Calculated properties

Formula, Theory, Remark, Vibrational entropy at 300 K [k_B per atom], Zero-point energy [meV/atom]
amorphous Zr0.53Hf0.32Si0.15O1.042N0.639, r²SCAN+rVV10, a learned potential made the glass, 2.24, 73.9
amorphous Al50Nb35Ti15 oxide, r²SCAN+rVV10, a learned potential made the glass, 1.94, 81.0
amorphous Ge22Sb13S44Se21, r²SCAN+rVV10, a learned potential made the glass, 4.26, 35.5
amorphous 96.4SiO2-3.6La2O3 (mol%), r²SCAN+rVV10, a learned potential made the glass; the cells have voids, 1.78, 102
amorphous Sb25Ge7Se68, r²SCAN+rVV10, a learned potential made the glass, 5.27, 23.6
amorphous Ge44Sb20Se36, r²SCAN+rVV10, a learned potential made the glass, 4.83, 26.2
amorphous Sb29Ge26Te24Se21, r²SCAN+rVV10, a learned potential made the glass, 5.42, 21.6
amorphous Si62C38 (2.280 g/cc), r²SCAN+rVV10, a learned potential made the glass, 1.64, 86.8